Calculated properties

r²SCAN+rVV10 gives C10H10F2N6O6 (P21/c) a number of 2p electrons per carbon atom in filled states of 2.1, a DOS-weighted average of E − E_VBM over occupied C 2p states of -6.06 eV, a number of 1s electrons per hydrogen atom in filled states of 0.5, a DOS-weighted average of E − E_VBM over occupied H 1s states of -7.44 eV, a number of 2p electrons per oxygen atom in filled states of 4.7 and a DOS-weighted average of E − E_VBM over occupied O 2p states of -2.86 eV.
r²SCAN+rVV10 with HSE06 band edges predicts that a V_Cl center in rubidium cadmium chloride (RbCdCl3) (Pnma) (4c position, (x, y, z) = (0.33, 0.25, 0.5), growth chemical potentials minimizing the defect's E_form) has an E_form (E_F at midgap) of 0.27 eV.